Simulation summary

Interstitial Br (Br_{i}) diffusion in AlAs (space group F-43m) (zinc-blende, 1+ charge state) was studied in HSE06, where its 3D migration energy barrier E_m equals 1.28 eV.
Al vacancy (Vac_{Al}) diffusion in Al2SbAs (space group P-4m2) (ion charge: 3, path: the easiest) was studied in HSE06 on a learned potential's paths, where its activation energy for migration equals 1.29 eV.
Within r²SCAN, Co migration by the interstitial mechanism in Ga2O3 (space group C2/m) (β-phase, charge +1, unpaired electrons: 2) is found to have a migration barrier along [0 1 0] of 0.15 eV, an upper limit on E_mig for (0 0 1) in-plane diffusion of 1.34 eV and an upper bound for the barrier height of long-range 3-D migration of 1.43 eV.
Within HSE06, P-vacancy-assisted migration of P-site S in GaP (space group F-43m) (zinc-blende, 2- charge state) is found to have a 3D migration energy barrier E_m of 3.01 eV.
In migration by the interstitial mechanism in GeO2 (space group P42/mnm) (rutile, charge +3) was studied in HSE06 (remark: In r2SCAN a form with the displaced host atom further from the guest, or the host further rearranged, lies up to 0.5 eV below the lowest compact form), where its migration barrier along [0 0 1] equals 0.89 eV.
O vacancy (Vac_{O}) diffusion in Y2O3 (bixbyite, 2+ charge state) was studied in CCSD(T) embedded in RPA+ (remark: not checked against measurements), where its E_mig for a single NN jump of 2.92 Å equals 1.01 eV.
Within r²SCAN, interstitial F (F_{i}) diffusion in La2O3 (hexagonal, 1- charge state) (remark: this method missed its lab check) is found to have a barrier height for (0 0 1) in-plane migration of 1.23 eV.
Within HSE06, interstitial Cr (Cr_{i}) diffusion in InGaAs2 (space group P-4m2) (ordered zinc-blende, 1+ charge state, unpaired electrons: 5) is found to have a migration energy for two-dimensional diffusion in the (0 0 1) plane of 0.42 eV.